Simulation summary

| Compound | Space group | experiment | Functional | Result |
|---|---|---|---|---|
| FeRh5Al6 | Immm | - | DFT-r2SCAN | energy above hull 2 meV/atom; cohesive energy 5.46 eV/atom; states at Fermi level 0.18 per eV per atom; unenhanced Sommerfeld coefficient 5.0 mJ/(mol K²); density 7.85 g/cm³ |
| AuZn | #10 | AuZn (Pm-3m): formation enthalpy -46.1 kJ/mol (298 K) | DFT-r2SCAN | energy above hull 10 meV/atom; cohesive energy 2.67 eV/atom; states at Fermi level 0.22 per eV per atom; unenhanced Sommerfeld coefficient 1.06 mJ/(mol K²); density 13.95 g/cm³; formation energy with spin-orbit coupling -0.228 eV/atom |
| CeAc2PaN4 | #10 | - | DFT-r2SCAN | energy above hull 5 meV/atom; cohesive energy 6.13 eV/atom; states at Fermi level 0.42 per eV per atom; unenhanced Sommerfeld coefficient 7.92 mJ/(mol K²); density 10.21 g/cm³; formation energy with spin-orbit coupling -1.573 eV/atom |
| Ni3Zn | #139 | - | PBEsol+DMFT | electronic heat capacity coefficient γ 29.784 mJ/(mol K²) |
| La4CuIn12 | #229 | - | ab initio molecular dynamics (r²SCAN, at a learned potential's melting point) | heat of fusion by ab initio dynamics 296 kJ/mol; change of volume on melting 7.9 %; volume of the crystal at the calculated melting point, by ab initio dynamics 28.25 Å³ per atom; density of the melt at the calculated melting point, by ab initio dynamics 6.40 g/cm³; mean diffusion coefficient of the melt's atoms at the calculated melting point, by ab initio dynamics 2.2 10⁻⁵ cm²/s; density of states at the Fermi level of the melt at the calculated melting point, by ab initio dynamics 0.61 per eV and atom |
| YScSb2 | #166 | - | DFT-r2SCAN | lowest optical phonon at the zone centre (negative if imaginary) 119.4 cm⁻¹; mean linear thermal expansion coefficient at 300 K 10.32 10⁻⁶/K; thermal expansion coefficient across the c axis at 300 K 10.52 10⁻⁶/K; thermal expansion coefficient along the c axis at 300 K 9.924 10⁻⁶/K; mean Grüneisen parameter at 300 K 1.428; heat capacity at constant pressure at 300 K 97.52 J/(mol K) |
| MgSeO4 | #63 | - | DFT-r2SCAN | vibrational entropy (50 K) 5.4 J/(mol K); vibrational entropy (100 K) 22.8 J/(mol K); vibrational entropy (200 K) 65.4 J/(mol K); vibrational entropy (298 K) 103.2 J/(mol K); vibrational entropy (600 K) 188.4 J/(mol K); vibrational entropy (1000 K) 259.8 J/(mol K) |
| In2Se5 | #87 | - | PET-OMAD-S (machine-learned potential) | entropy at 298.15 K 285.04 J/(mol K) |
| Bi2NiGaO6 | #146 | - | r²SCAN+U | isochoric heat capacity (50 K) 39 J/(mol K); isochoric heat capacity (100 K) 93 J/(mol K); isochoric heat capacity (200 K) 171 J/(mol K); isochoric heat capacity (298 K) 206 J/(mol K); isochoric heat capacity (600 K) 237 J/(mol K); isochoric heat capacity (1000 K) 245 J/(mol K) |
| CsCl-type RhAl | - | - | PBEsol+DMFT | electronic heat capacity coefficient γ 1.184 mJ/(mol K²) |
| Sc2Mo2C3 | #12 | - | PBEsol+DMFT | electronic heat capacity coefficient γ 6.657 mJ/(mol K²) |
| GdYC2I2 | #8 | - | r²SCAN+rVV10 | energy above hull 0.0 meV/atom; cohesive energy 5.54 eV/atom; states at Fermi level 0.27 per eV per atom; unenhanced Sommerfeld coefficient 3.84 mJ/(mol K²); density 5.84 g/cm³; formation energy with spin-orbit coupling -1.042 eV/atom |